Computed values

Formula	Symmetry	Case	experiment	Method	Remark	Result
HP2-SiS₂	-	-	-	r2SCAN	-	mean phonon frequency (Si) 390 cm-1; mean phonon frequency (S) 263 cm-1
Ca3Ni2In5	P4/mbm	-	-	r2SCAN	-	states at the Fermi level per eV per atom of its element (Ca 3d) 0.30; states at the Fermi level per eV per atom of its element (Ni 3d) 0.59; states at the Fermi level per eV per atom of its element (In 5s) 0.042; states at the Fermi level per eV per atom of its element (In 5p) 0.41
Th₂O(PO₄)₂	Cmce	-	-	r2SCAN	-	bulk modulus 132 GPa
protoenstatite (MgSiO₃)	-	-	density 3.1 g/cm³ (protoenstatite, 293 K)	r2SCAN	-	energy above hull 6 meV/atom; cohesive energy 6.04 eV/atom; density 3.10 g/cm³
Ac₂BiNiO₆	C2/m	-	-	r²SCAN+U	-	electrons per atom (filled shells, Ac 6d) 1.1; band centre from the Fermi level (filled shells, Ac 6d) -3.77 eV; electrons per atom (filled shells, Ac 5f) 0.4; band centre from the Fermi level (filled shells, Ac 5f) -3.52 eV; electrons per atom (filled shells, O 2p) 4.9; band centre from the Fermi level (filled shells, O 2p) -3.29 eV
TaNi6Ga	P-6m2	-	-	r2SCAN	-	states at the Fermi level per eV per atom of its element (Ta 5d) 0.50; states at the Fermi level per eV per atom of its element (Ni 3d) 0.37; states at the Fermi level per eV per atom of its element (Ga 4s) 0.016; states at the Fermi level per eV per atom of its element (Ga 4p) 0.24
CeYBr₅	P2₁/m	-	-	r²SCAN+rVV10	-	computed band gap 0.33 eV
NbMoAl6	P4/mmm	-	-	r2SCAN	-	shear modulus 110 GPa; Young's modulus 262 GPa; Poisson ratio 0.19; density 4.74 g/cm³; hydrostatic bulk modulus 142 GPa; universal anisotropy index 0.29
Co₂MnO₃	Imm2	-	-	r²SCAN+U	-	density 4.98 g/cm³; energy above competing phases 11 meV/atom
BiInSeS2	P21/m	-	-	r²SCAN + SOC	The undoped crystal's own electrons and holes change the coefficient by 10 μV/K or more up to 10¹⁸ per cm³ at 900 K, and the second set's often at heavier doping and lower temperature too. Those values hang on the gap, and on giving electrons and holes the same relaxation time. r2SCAN usually makes a gap too narrow. HSE06 gives these bands a gap of 1.35 eV	undoped Seebeck coefficient (best conducting, 600 K) -600 μV/K; undoped Seebeck coefficient (best conducting, 900 K) -368 μV/K; undoped Seebeck coefficient (second, 600 K) 41 μV/K; undoped Seebeck coefficient (second, 900 K) 83 μV/K; undoped Seebeck coefficient (third, 600 K) -70 μV/K; undoped Seebeck coefficient (third, 900 K) 105 μV/K
Sr₄Zn₃F₁₄	P6̄2m	-	-	HSE06	-	computed least direct gap 7.46 eV; computed band gap with spin-orbit coupling 7.40 eV
CuZnPdO₄	Imma	at a temperature of 300 K	-	r2SCAN	-	lattice thermal conductivity (a) 24 W/(m K); lattice thermal conductivity (b) 32 W/(m K); lattice thermal conductivity (c) 20 W/(m K)
TaW₃Mo₄	Pmmm	-	-	r2SCAN	-	colour CIELAB (L*) 79; colour CIELAB (a*) 3; colour CIELAB (b*) -1; colour CIELAB (C*) 3
wurtzite-stannite Cu2HgGeS4	Pmn21	-	-	r2SCAN	-	static dielectric constant 14.1
ZrMnPt6	P4/mmm	-	-	r2SCAN	-	resistivity times mean free path along worst axis 14.7 ×10⁻¹⁶ Ω m²; spin polarisation of current 5 %
LaCo9Si4	I4/mcm	-	-	r2SCAN	-	log moment slope with log volume 0.96; hydrostatic bulk modulus 190 GPa